## In1 La1 Se2 in #4
rMS-RPBEl results
cell volume: 228.2 Å³
number of atoms in the cell: 8

## Pb2 S4 Sn1 Zn1 in #12
DFT (LDA) results
cell volume (Z = 2): 349.7 Å³
volume per atom: 21.86 Å³

## B6 Li1 S3 in #12
DFT-PBE results
cell volume: 465.6 Å³
number of atoms in the cell: 40

## Pt1 Rh4 in #87
vdW-DF3-opt2 results
cell volume: 140.8 Å³
number of atoms in the cell: 10
volume per atom: 14.08 Å³

## Ge1 O3 Sn1 in #11
r²SCAN+D3(BJ) results
remark: doubtful: it relaxed to a cell whose proportions differ from the given one's by over 8%
cell volume: 136.4 Å³
number of atoms in the cell: 10
volume per atom: 13.64 Å³

## S3 Se1 Zr2 in #12
r²SCAN+rVV10 results
cell volume (24 atoms): 581.3 Å³

## As2 Ba1 Pb2 in #164
DFT-PBEsol results
cell volume (Z = 1): 158.2 Å³

## Ho1 Mn1 Rh1 in #62
DFT-PBE results
cell volume: 227.9 Å³
number of atoms in the cell: 12
volume per atom: 18.99 Å³

## ZrAgCu4 in F-43m
r²SCAN+rVV10 results
cell volume (Z = 4): 329.4 Å³

## AlSe in R3m
r²SCAN+rVV10 results
cell volume (hexagonal axes): 299.8 Å³
number of atoms in the cell: 12

## Co5 Mn6 Ni1 in #71
DFT-r2SCAN results
cell volume: 279.1 Å³
number of atoms in the cell: 24

## TiNbC in R-3m
HISS results
cell volume (hexagonal axes, Z = 6): 241.4 Å³

## zinc metagermanate in #63
DFT-r2SCAN results
cell volume (Z = 4): 186.6 Å³

## ScCu2InO4 in P2/m
SevenNet-0 (machine-learned potential) results
cell volume (Z = 1): 109.5 Å³
volume per atom: 13.68 Å³

## Cd6 Co1 in #148
DFT-HSE06 results
remark: doubtful
cell volume (hexagonal axes, 21 atoms): 430.3 Å³

## L21 Ni2MnGa
B3LYP results
cell volume: 206.2 Å³
number of atoms in the cell: 16
volume per atom: 12.89 Å³

## Cu3 Li3 Ni2 O8 in #166
r²SCAN+U results
cell volume (hexagonal axes, 48 atoms): 420.5 Å³
volume per atom: 8.760 Å³

## Pb1 Ti3 in #194
DFT-PBEsol results
cell volume (Z = 2): 143.4 Å³
volume per atom: 17.93 Å³

## δ-hafnium(III) nitride
r²SCAN-L results
cell volume (Z = 4): 93.44 Å³

## As1 Ra1 S3 in #166
r²SCAN+rVV10 results
cell volume (hexagonal axes): 823.8 Å³
number of formula units Z: 6
volume per atom: 27.46 Å³

## Ge4 Si1 Sn1 in #156
GFN1-xTB (tight binding) results
cell volume: 150.7 Å³
number of formula units Z: 1
volume per atom: 25.12 Å³

## Ba1 O6 Sb1 Ta1 in #149
DFT-PBEsol results
cell volume (Z = 1): 141.0 Å³

## S2 Sb2 Se1 in #62
r²SCAN+rVV10 results
cell volume: 562.0 Å³
number of formula units Z: 4

## Bi1 S1 Y2 in #227
PET-OMat-S (machine-learned potential) results
cell volume: 1678 Å³
number of formula units Z: 16